{"formula": "niobium tungsten germanide (Nb4WGe3)", "sg": "I4/mcm", "xc": "DFT (r2SCAN)", "average atomic basin volume of niobium from Bader analysis [Å³]": 15.1, "average atomic basin volume of tungsten from Bader analysis [Å³]": 17.1, "average atomic basin volume of germanium from Bader analysis [Å³]": 17.7}
{"formula": "silver iridium bromide (AgIrBr4)", "sg": "C2/m", "xc": "r²SCAN+rVV10", "average atomic basin volume of silver from Bader analysis [Å³]": 20.6, "average atomic basin volume of iridium from Bader analysis [Å³]": 16.6, "average atomic basin volume of bromine from Bader analysis [Å³]": 28.8}
{"formula": "rubidium uranium oxide (Rb3U2O7)", "sg": "Cmcm", "xc": "r²SCAN+U", "average atomic basin volume of rubidium from Bader analysis [Å³]": 24.8, "average atomic basin volume of uranium from Bader analysis [Å³]": 14.8, "average atomic basin volume of oxygen from Bader analysis [Å³]": 15.6}
{"formula": "magnesium hafnium niobium nitride (Mg2HfNbN4)", "sg": "P2/m", "xc": "DFT (r2SCAN)", "average atomic basin volume of magnesium from Bader analysis [Å³]": 4.7, "average atomic basin volume of hafnium from Bader analysis [Å³]": 10.2, "average atomic basin volume of niobium from Bader analysis [Å³]": 10.4, "average atomic basin volume of nitrogen from Bader analysis [Å³]": 14.1}
{"formula": "Ca4PtAg2 intermetallic", "sg": "R-3m", "xc": "DFT (r2SCAN)", "average atomic basin volume of calcium from Bader analysis [Å³]": 16.2, "average atomic basin volume of platinum from Bader analysis [Å³]": 36.1, "average atomic basin volume of silver from Bader analysis [Å³]": 43.5}
{"formula": "zirconium bismuth antimonide (Zr6Bi2Sb)", "sg": "P-62m", "xc": "DFT (r2SCAN)", "average atomic basin volume of zirconium from Bader analysis [Å³]": 19.3, "average atomic basin volume of bismuth from Bader analysis [Å³]": 33.5, "average atomic basin volume of antimony from Bader analysis [Å³]": 29.5}
{"formula": "Y4N2SeS2", "sg": "C2/m", "xc": "DFT (r2SCAN)", "average atomic basin volume of yttrium from Bader analysis [Å³]": 14.8, "average atomic basin volume of nitrogen from Bader analysis [Å³]": 19.7, "average atomic basin volume of selenium from Bader analysis [Å³]": 30.1, "average atomic basin volume of sulfur from Bader analysis [Å³]": 34.0}
{"formula": "Tl2GeCl2F4", "sg": "C2/m", "xc": "r²SCAN+rVV10", "average atomic basin volume of thallium from Bader analysis [Å³]": 27.9, "average atomic basin volume of germanium from Bader analysis [Å³]": 6.3, "average atomic basin volume of chlorine from Bader analysis [Å³]": 25.5, "average atomic basin volume of fluorine from Bader analysis [Å³]": 14.5}
{"formula": "lithium indium osmium oxide (Li4InOsO6)", "sg": "C2", "xc": "DFT (r2SCAN)", "average atomic basin volume of lithium from Bader analysis [Å³]": 3.1, "average atomic basin volume of indium from Bader analysis [Å³]": 11.2, "average atomic basin volume of osmium from Bader analysis [Å³]": 10.6, "average atomic basin volume of oxygen from Bader analysis [Å³]": 13.9}
{"formula": "zirconium ruthenium zinc boride (Zr2Ru5ZnB2)", "sg": "P4/mbm", "xc": "DFT (r2SCAN)", "average atomic basin volume of zirconium from Bader analysis [Å³]": 12.2, "average atomic basin volume of ruthenium from Bader analysis [Å³]": 16.3, "average atomic basin volume of zinc from Bader analysis [Å³]": 11.8, "average atomic basin volume of boron from Bader analysis [Å³]": 7.7}
{"formula": "C24H20BCs", "sg": "I-42m", "xc": "r²SCAN+rVV10", "average atomic basin volume of cesium from Bader analysis [Å³]": 34.5, "average atomic basin volume of boron from Bader analysis [Å³]": 2.3, "average atomic basin volume of carbon from Bader analysis [Å³]": 11.6, "average atomic basin volume of hydrogen from Bader analysis [Å³]": 7.0}
{"formula": "FeCo4Al5 intermetallic", "sg": "P4/mmm", "xc": "DFT (r2SCAN)", "average atomic basin volume of iron from Bader analysis [Å³]": 17.3, "average atomic basin volume of cobalt from Bader analysis [Å³]": 18.0, "average atomic basin volume of aluminum from Bader analysis [Å³]": 5.4}
{"formula": "Ca2La4Sb3O2", "sg": "I4/mmm", "xc": "r²SCAN+rVV10", "average atomic basin volume of calcium from Bader analysis [Å³]": 15.8, "average atomic basin volume of lanthanum from Bader analysis [Å³]": 23.3, "average atomic basin volume of antimony from Bader analysis [Å³]": 49.8, "average atomic basin volume of oxygen from Bader analysis [Å³]": 14.7}
{"formula": "Mg3Ag3Al2 intermetallic", "sg": "Immm", "xc": "DFT (r2SCAN)", "average atomic basin volume of magnesium from Bader analysis [Å³]": 6.2, "average atomic basin volume of silver from Bader analysis [Å³]": 28.3, "average atomic basin volume of aluminum from Bader analysis [Å³]": 19.1}
{"formula": "ZrNbZn17 intermetallic", "sg": "R3m", "xc": "DFT (r2SCAN)", "average atomic basin volume of zirconium from Bader analysis [Å³]": 16.5, "average atomic basin volume of niobium from Bader analysis [Å³]": 18.2, "average atomic basin volume of zinc from Bader analysis [Å³]": 14.2}
{"formula": "C12H19N3O3", "sg": "P21", "xc": "r²SCAN+rVV10", "average atomic basin volume of carbon from Bader analysis [Å³]": 9.3, "average atomic basin volume of hydrogen from Bader analysis [Å³]": 5.4, "average atomic basin volume of oxygen from Bader analysis [Å³]": 17.3, "average atomic basin volume of nitrogen from Bader analysis [Å³]": 15.0}